Calculated properties

| Formula | Space group | System | Functional | Remark | Result |
|---|---|---|---|---|---|
| CaMgCu17 | R3m, no. 160 | - | r2SCAN | - | Cu 3d electron count per atom (filled states) 9.8; DOS-weighted average of E − EF over occupied Cu 3d states -3.08 eV |
| TaW2S4Se2 | Cm | neutral S vacancy (site 2 of 4), 27-atom cell, from the pure elements | r²SCAN+D3(BJ) | - | ΔEf 3.54 eV |
| La3InGa3 | C2/m, no. 12 | - | r2SCAN | - | magnetization M 0.18 μ_B/atom |
| Bi2Te2Se | P21/m | holes | r²SCAN with spin–orbit coupling | The undoped crystal's own electrons and holes change the coefficient by 10 μV/K or more up to 10¹⁹ per cm³ at 300 K, up to 10²⁰ at 600 K and up to 10²¹ at 900 K, and the second set's often at heavier doping and lower temperature too. Those values, of which some even have their sign reversed, hang on the gap, and on giving electrons and holes the same relaxation time. r2SCAN usually makes a gap too narrow. HSE06 gives these bands a gap of 0.17 eV | Seebeck coefficient at 900 K and a carrier concentration of 1e+18 cm⁻³ -129 μV K⁻¹; Seebeck coefficient at 900 K and a carrier concentration of 1e+19 cm⁻³ -123 μV K⁻¹; Seebeck coefficient at 900 K and a carrier concentration of 1e+20 cm⁻³ -61 μV K⁻¹; Seebeck coefficient at 900 K and a carrier concentration of 1e+21 cm⁻³ 113 μV K⁻¹ |
| SrCdBiF | P4/nmm, no. 129 | +2% axial strain in the [110] direction | r²SCAN+D3(BJ)-ATM | - | theoretical minimum direct energy gap 0.892 eV |
| CrPd2Au6 | C2/m, no. 12 | - | r2SCAN | - | size of the spin moment per chromium atom with spin-orbit interaction included 3.68 Bohr magnetons |
| Ag5GaAl6 | C2/m, no. 12 | - | r2SCAN | - | Vzz(Ga) -8.13 ×10²¹ V/m²; ηQ(Ga) 0.06; absolute value of eQV_zz/h at the gallium nucleus 33.6 MHz; highest Ga NQR frequency 16.8 MHz |
| Zn3CdAl2P2N8 | P1, no. 1 | - | PBEsol | - | static dielectric constant ε0 10.1 |
| GeAtBr | P3m1, no. 156 | - | r²SCAN shifted to the HSE06 gap with spin–orbit coupling | - | theoretical absorption onset relative to the band gap 0.15 eV; energy at which direct absorption first reaches 10 per micrometre 2.41 eV; linear absorption coefficient (direct transitions, 589 nm) 2.2 per μm; limiting efficiency of a 0.5-micrometre-thick solar cell based on the direct absorption spectrum 21.3 % |
| ZnAl4 | I4/m, no. 87 | - | r2SCAN | - | mean Zn Bader volume 17.1 Å³; mean Al Bader volume 15.4 Å³ |
| Ba2GeSi3O10 | P21, no. 4 | 300 K | r2SCAN | - | percentage ratio of third-order to harmonic forces under classical thermal sampling 14; four-phonon percentage of the total scattering rate of heat-carrying phonons 18; wave-like tunneling share of κL in percent 26 |
| Al(110) on top of CdSiAs2(110), coincidence cell 2 | - | - | r²SCAN+rVV10 | this method failed a lab check: work of separation | work of separation W_sep 1.07 J/m^2 |